Computed values

According to optB88-vdW, CrPS4 (space group C2/m) has a unit-cell volume of 492.6 Å³ and a number of formula units Z of 4.